Computed values

r2SCAN gives Pd3Zn2 [P4/mmm] an orbital-resolved DOS at EF for Pd 4d (eV⁻¹ per Pd atom) of 0.25 and an orbital-resolved DOS at EF for Zn 3d (eV⁻¹ per Zn atom) of 0.006.
r2SCAN gives TiMo8 [#139] an orbital-resolved DOS at EF for Ti 3d (eV⁻¹ per Ti atom) of 0.47 and an orbital-resolved DOS at EF for Mo 4d (eV⁻¹ per Mo atom) of 0.40.